DFT results

Compound; Space group; Case; Functional; Remark; Result
Rb2TbDyS4; P2/m; -; r²SCAN+rVV10 shifted to the HSE06 gap; -; "refractive index n (λ → ∞) 2.16; high-frequency relative permittivity 4.65; optical constant n at 589 nm 2.26; birefringence Δn at long wavelengths 0.089; birefringence at 589 nm 0.112; Abbe no. 15"
BaTiOF4; Pbcm; gap: HSE06, wavelength: 589, thickness: 500; r²SCAN with independent particles and HSE06's gap, where absorption reaches 1 per μm; -; photon energy at α = 1 × 10⁴ cm⁻¹ 5.25 eV
ML phosphorene in contact with Pt(100); -; -; r²SCAN+rVV10 with HSE06 band edges; this method failed a lab check: a barrier's change between two contacts, against spectra; "electron injection barrier 0.301 eV; hole injection barrier 1.216 eV"
LuInB2O6; R-3; -; PET-OMAD-S (machine-learned potential); -; "lowest optical-branch frequency at the BZ center (negative for an imaginary mode) 109.1 cm^-1; directionally averaged lattice thermal conductivity κL at room temperature 6.034 W/(m·K); lattice thermal conductivity κ⊥ (normal to c) at room temperature 6.193 W/(m·K); κL along the c axis at room temperature 5.717 W/(m·K); κl,avg (300 K, no isotope scattering) 6.062 W/(m·K)"
lanthanum gallium germanide (LaGa2Ge2); I4/mmm; -; DFT (r2SCAN); -; "main component Vzz of the EFG tensor at La -7.40 ×10²¹ V/m²; lanthanum electric field gradient (EFG) asymmetry parameter 0.00; absolute value of the nuclear quadrupole coupling constant of lanthanum 36.8 MHz; highest La NQR frequency 7.89 MHz; main component Vzz of the EFG tensor at Ga -5.05 ×10²¹ V/m²; gallium electric field gradient (EFG) asymmetry parameter 0.00"
C12H28Cl2CuN4O10; P-1; -; hybrid DFT (HSE06); -; computed direct band gap 4.40 eV
Cs2MgCoAg2S4; C222; -; DFT-PBEsol; -; computed band gap 0.34 eV
rubidium neptunium chloride (RbNp2Cl7); Cmmm; -; r²SCAN+rVV10; -; net spin moment 0.80 μB/atom
Sr16V12O39; P1; -; r²SCAN+U; -; "K/G 1.66; longitudinal speed of sound 7.12 km s⁻¹; transverse wave speed cT 4.12 km s⁻¹; mean sound velocity vm 4.57 km s⁻¹; Debye characteristic temperature 587 K; minimum lattice thermal conductivity 1.6 W/(m·K)"
Ru2ZrSn; Fm-3m; at 300 K; DFT (r2SCAN); -; "median mean free path of heat-carrying phonons 37 nm; median vg (heat carriers) 2.3 km s⁻¹; median lifetime of heat-carrying phonons 16 ps"
YScIrCu; F-43m; -; DFT (r2SCAN); -; formation energy -0.63 eV atom⁻¹
Cs3Y2(NH2)9; R-3c; -; DFT (r2SCAN); -; "energy above hull (E_hull) 0.0 meV atom⁻¹; energy of cohesion 3.58 eV atom⁻¹; density ρ 3.07 g cm⁻³"
Tl2AcS8; C2/m; -; r²SCAN+rVV10; -; formation energy -0.64 eV atom⁻¹
hafnium zirconium tin sulfide (Hf2ZrSn2S10); Cm; freestanding sheet, layer count 1; rVV10; -; energy of cleavage 0.35 J m-2
Ga3BP4; R3m; under uniaxial strain of -1% in the [0001] direction; evGW@r²SCAN; -; computed direct band gap 1.748 eV
Ti2GeSe; Pmma; (001) surface plane; DFT (r2SCAN); on the Ge side of (001), next to Ge and Ti; r²SCAN co-adsorption energy of adjacent H2 fragments -0.45 eV